Computed values

MACE-MPA-0+D3(BJ) (machine-learned potential) gives cinnabar-type HgTe a unit cell volume (Z = 3) of 184.6 Å³.
r²SCAN0 gives YLuCl₆ (Amm2, orthorhombic) a unit cell volume of 392.6 Å³ and a number of formula units Z of 2.
MACE-MPA-0 (machine-learned potential) predicts that InTiSc₂O₆ (R3, rhombohedral) has a unit cell volume (hexagonal axes) of 358.2 Å³ and a number of atoms in the cell of 30.
SCAN gives L12 Tl₃Y a unit cell volume of 103.4 Å³, a number of atoms in the cell of 4 and a volume per atom of 25.86 Å³.
PET-OMat-S (machine-learned potential) predicts that rock-salt NaCl (Fm3̄m, cubic) has a unit cell volume of 184.7 Å³ and a number of formula units Z of 4.
r2SCAN meta-GGA gives Cu₄Nd₃Li₉ (P4/mmm, tetragonal) a unit cell volume (16 atoms) of 327.8 Å³.
r2SCAN meta-GGA predicts that AgCd₃Sc₈ (C2/m, monoclinic) has a unit cell volume (Z = 2) of 546.2 Å³ and a volume per atom of 22.76 Å³.
SevenNet-l3i5 (machine-learned potential) predicts that Pb₂SSe (P3̄m1, trigonal) has a unit cell volume of 281.8 Å³ and a number of atoms in the cell of 8.